Simulation summary

orthorhombic LiFeGe (space group Pmmn)
functional: r2SCAN
unit cell volume (6 atoms): 86.28 Å³
volume per atom: 14.38 Å³

rhombohedral Mg4SnSe2Te3 (space group R3m)
functional: PET-OMAD-S (machine-learned potential)
unit cell volume (hexagonal axes): 734.5 Å³
number of formula units Z: 3

L10 GaMn (space group P4/mmm)
functional: PBEsol
remark: not the ground state
unit cell volume (Z = 1): 25.51 Å³

orthorhombic CaSc4Te6 (space group Cmcm)
functional: r²SCAN+rVV10
unit cell volume (44 atoms): 1223 Å³

triclinic GeNb3O3Br8F (space group P1)
functional: r2SCAN
unit cell volume (Z = 1): 411.7 Å³

tetragonal BeFe2Si (space group P4/mmm)
functional: PBEsol
unit cell volume (4 atoms): 37.90 Å³
volume per atom: 9.475 Å³

hexagonal SbNbS4 (space group P-6m2)
functional: PBE+D3(BJ)
unit cell volume: 120.7 Å³
number of atoms in the cell: 6

hexagonal Na2Nb6C3O6 (space group P63/mcm)
functional: r2SCAN
unit cell volume (34 atoms): 413.8 Å³
volume per atom: 12.17 Å³

monoclinic Fe5CoNi (space group Cm)
functional: PBEsol
unit cell volume (Z = 2): 154.7 Å³

tetragonal ZrZn2Al5 (space group I4/mmm)
functional: r2SCAN
unit cell volume: 261.9 Å³
number of atoms in the cell: 16

tetragonal Ra2AcTaO6 (space group I4/m)
functional: r²SCANh
unit cell volume: 345.2 Å³
number of atoms in the cell: 20

cubic Mg2AlNbO6 (space group Fm-3m)
functional: HSE06
unit cell volume: 429.1 Å³
number of formula units Z: 4

Hf2Al (space group I4/mcm)
functional: PET-OMAD-S (machine-learned potential)
unit cell volume: 237.4 Å³
number of formula units Z: 4

tetragonal HfSi4C5 (space group I-4)
functional: r2SCAN
unit cell volume: 226.5 Å³
number of formula units Z: 2

monoclinic V4Pd2AlBi (space group Cm)
functional: revPBE
unit cell volume (Z = 2): 256.6 Å³

cubic Mg2Sc6NO (space group Fm-3m)
functional: WC
unit cell volume (Z = 4): 710.4 Å³

orthorhombic MgZr3 (space group Fmmm)
functional: PBEsol
unit cell volume: 344.9 Å³
number of atoms in the cell: 16

Sc2CS (space group P63/mmc)
functional: mBEEF
unit cell volume: 124.2 Å³
number of atoms in the cell: 8
volume per atom: 15.52 Å³

tetragonal Sr5Si3 (space group I4/mcm)
functional: PET-OMat-S (machine-learned potential)
unit cell volume: 1041 Å³
number of atoms in the cell: 32

rhombohedral SnSi4C5 (space group R3m)
functional: LDA
unit cell volume (hexagonal axes): 332.0 Å³
number of formula units Z: 3

tetragonal LuYAl2O6 (space group P4/mmm)
functional: PBE
unit cell volume (Z = 1): 100.4 Å³
volume per atom: 10.04 Å³

orthorhombic Fe2NiCu2 (space group Immm)
functional: PBEsol
unit cell volume: 111.1 Å³
number of atoms in the cell: 10
volume per atom: 11.11 Å³

tetragonal Mg5Zr4 (space group I4/mmm)
functional: MACE-MPA-0 (machine-learned potential)
unit cell volume: 408.9 Å³
number of formula units Z: 2

Mn3PdN (space group P-4m2)
functional: PBE
unit cell volume (5 atoms): 60.69 Å³